r2SCAN+rVV10 predicts that Ba2RuCuN (P4/mmm) has a bare conduction-electron plasma energy Ep of 4.10 eV, a minimum unscreened ħω_p over polarizations of 2.48 eV, a lowest-energy plasmon of 7.64 eV, an interband transition threshold of 0.61 eV, a plasmonic quality factor −ε1/ε2 at 633 nm of 0.25 and an absorptance averaged over the solar spectrum in the opaque limit of 47 %. r2SCAN+rVV10 predicts that TaWSe3Te (P3m1) has a density of states N(E) averaged over approximately EF ± 0.4 eV of 0.387 states/eV per atom. r2SCAN + SOC gives holes in Sr2Ca3P4 (P21/c) (remark: The undoped crystal's own electrons and holes change the coefficient by 10 μV/K or more up to 10¹⁹ per cm³ at 900 K, and the second set's often at heavier doping and lower temperature too. Those values hang on the gap, and on giving electrons and holes the same relaxation time. r2SCAN usually makes a gap too narrow. HSE06 gives these bands a gap of 1.53 eV) a Seebeck coefficient at 300 K and a carrier concentration of 1e+18 cm⁻³ of 592 μV K⁻¹, a Seebeck coefficient at 300 K and a carrier concentration of 1e+19 cm⁻³ of 396 μV K⁻¹, a Seebeck coefficient at 300 K and a carrier concentration of 1e+20 cm⁻³ of 216 μV K⁻¹ and a Seebeck coefficient at 300 K and a carrier concentration of 1e+21 cm⁻³ of 82 μV K⁻¹. DFT-r2SCAN predicts that NdGa2Al2 (I4/mmm) has a principal EFG component Vzz at the Ga site of 2.45 ×10²¹ V/m², a Ga quadrupolar asymmetry parameter ηQ of 0.00, a Ga quadrupolar coupling constant CQ (absolute value) of 10.1 MHz, a highest zero-field quadrupole resonance frequency of the Ga nuclei of 5.06 MHz, a principal EFG component Vzz at the Al site of -1.00 ×10²¹ V/m² and an Al quadrupolar asymmetry parameter ηQ of 0.00. r2SCAN+rVV10 gives the 121Sb Mössbauer spectrum of Hf2SbSe2 (R-3m) a Sb isomer shift relative to InSb of 1.91 mm/s, a nuclear quadrupole coupling constant of antimony of 1.70 mm/s, a principal EFG component Vzz at the Sb site of -3.88 ×10²¹ V/m² and a Sb quadrupolar asymmetry parameter ηQ of 0.00. HSE06 + SOC predicts that the junction between Hg0.375Cd0.4375Mg0.1875S0.5625Se0.25Te0.1875 and Hg0.1875Cd0.8125Se on InP(001) has a conduction band discontinuity ΔEc (positive if higher in Hg0.1875Cd0.8125Se) of -0.135 eV, a valence band discontinuity ΔEv (positive if higher in Hg0.375Cd0.4375Mg0.1875S0.5625Se0.25Te0.1875) of 0.0359 eV, a calculated band gap of Hg0.375Cd0.4375Mg0.1875S0.5625Se0.25Te0.1875 of 1.06 eV and a calculated band gap of Hg0.1875Cd0.8125Se of 0.959 eV. r2SCAN+rVV10 with HSE06 band edges predicts that trigonal Pr2O3(0001)/orthorhombic ScAlN2(010) [wurtzite (10-10)] (remark: 4f levels left out) has a valence band discontinuity ΔEv (positive if higher in Pr2O3) of -1.75 eV and a conduction band discontinuity ΔEc (positive if higher in Pr2O3) of -0.76 eV. DFT-r2SCAN predicts that Sc3CoPd (Fmmm) has a 3d-projected local density of states at the Fermi level per eV per scandium atom of 0.50, a 3d-projected local density of states at the Fermi level per eV per cobalt atom of 0.18 and a 4d-projected local density of states at the Fermi level per eV per palladium atom of 0.090. r2SCAN+U gives Pb2V5O12 (P2/c) an electron effective mass of 9.30 m₀. r2SCAN + SOC predicts that n-type carriers in SrYAuTe3 (P2_1/m) (remark: The undoped crystal's own electrons and holes change the coefficient by 10 μV/K or more up to 10¹⁸ per cm³ at 600 K and up to 10¹⁹ at 900 K, and the second set's often at heavier doping and lower temperature too. Those values hang on the gap, and on giving electrons and holes the same relaxation time. r2SCAN usually makes a gap too narrow. HSE06 gives these bands a gap of 0.79 eV) has a Seebeck coefficient at 600 K and a carrier concentration of 1e+18 cm⁻³ of -434 μV K⁻¹, a Seebeck coefficient at 600 K and a carrier concentration of 1e+19 cm⁻³ of -292 μV K⁻¹ and a Seebeck coefficient at 600 K and a carrier concentration of 1e+20 cm⁻³ of -124 μV K⁻¹. DFT-r2SCAN predicts that Li3Np2TiS6 (C2/m) has a Np 6d electron count per atom (filled states) of 2.0, a Np 5f electron count per atom (filled states) of 4.2, a DOS-weighted average of E − E_VBM over occupied Np 5f states of -0.68 eV, a Ti 3d electron count per atom (filled states) of 2.6, a DOS-weighted average of E − E_VBM over occupied Ti 3d states of -2.40 eV and a S 3p electron count per atom (filled states) of 4.8. r2SCAN+rVV10 with dielectric-dependent hybrid r2SCAN band edges predicts that I-42d CdSiAs2(110) on I-42d AgGaSe2(110), fit 3 (remark: this method missed its lab check) has a valence band discontinuity ΔEv (positive if higher in CdSiAs2) of 0.54 eV and a conduction band discontinuity ΔEc (positive if higher in CdSiAs2) of 0.48 eV. r2SCAN+rVV10 gives NpSe2BrCl (P-1) a formation energy relative to the convex hull of 64 meV per atom, an atomisation energy per atom of 4.09 eV per atom, a ρ of 5.68 g/cm3 and a formation energy per atom including spin-orbit coupling of -1.448 eV per atom. r2SCAN+rVV10 predicts that Rb2PdCr2Te4 (Fddd) has a cell volume per atom of 32.5 Å³ per atom. DFT-r2SCAN gives TbAsSe (Pnma) an ε2 at 3 eV excluding the intraband (Drude) term of 6.8 and an ε2 at 5 eV excluding the intraband (Drude) term of 10. DFT-r2SCAN predicts that YGaSn (I4_1md) has a 4d-projected local density of states at the Fermi level per eV per yttrium atom of 0.57, a 4s-projected local density of states at the Fermi level per eV per gallium atom of 0.13, a 4p-projected local density of states at the Fermi level per eV per gallium atom of 0.19, a 5s-projected local density of states at the Fermi level per eV per tin atom of 0.11 and a 5p-projected local density of states at the Fermi level per eV per tin atom of 0.17.